compound, space group, method, remark, net moment per formula unit [μB]
MnTiSb, P6₃/mmc, GGA-PBEsol, doubtful; another spin order may be lower, 1.85
TiTaO₄, Cmmm, vdW-DF-C09, -, 0.65
La2Cr2O3Te2, I4/mmm, r²SCAN, not the ground state, 8.00
SbTeSe4, P2/m, rev-vdW-DF2, -, 0.00
RbCrH4, P-62m, r²SCAN, -, 0.00
RbCuCd3S4, R3m, r²SCAN, -, 0.00
IrV₆Ta, Pm3̄, r²SCAN, -, 0.00
GaAu₂Si₂, P6₃/mmc, r²SCAN, -, 0.00
AlYb₂Si₂, P4/mbm, r²SCAN, -, 0.00
GaTeCl, Pca2₁, r²SCAN+D4, -, 0.00
MoV₂WO₁₀, P4̄, GGA-PBE, another spin order may be lower, 2.00
SnO, P2₁/c, r²SCAN+rVV10, -, 0.00
FeBaF₄, Cmc2₁, r²SCAN+U, -, 0.00
Sn₄Ti₆Sc, R3̄m, r²SCAN, the magnetic order is undecided, 6.4
Lu₂₃LaSr₁₂O₄₈, Cm, r²SCAN, -, 0.00
MgLiCl₃, R3̄, r²SCAN+rVV10, -, 0.00
V₂YNa₃O₈, P3̄m1, PBE+U, -, 0.00
VTi₅C₆, C2/m, r²SCAN, -, 0.00
Ag2Ba2Se3, R-3m, GGA-PBE, -, 0.00
BiRhO3, R-3, r²SCAN, -, 0.00
TlAu₂Ba₂, P4/mbm, r²SCAN, -, 0.00
BaRbAsO₄, C2/m, HSE, -, 0.00
CsBrCl₄, P2₁/c, r²SCAN+rVV10, -, 0.00
CoHgF₆, Fm3̄m, HSE, -, 0.00
Sc₁₅GdO₂₄, R3̄, r²SCAN, the magnetic order is undecided, 7.00
V₂TiMoO₈, Cm, GGA-PBE, another spin order may be lower, 3.67
PbSb2O6-type CaSb₂O₆, -, HSE, -, 0.00
K2Zr2SnO7, Pnma, r²SCAN, -, 0.00
Co₅Fe₃, Pm, GGA-PBEsol, another spin order may be lower, 15.85
HfNbZrTiO8, Pm, GGA-PBEsol, another spin order may be lower, 1.00
PuAlO₃, Pm3̄m, r²SCAN, -, 0.00
cubic Laves phase Co₂Zr, -, LAK, -, 2.40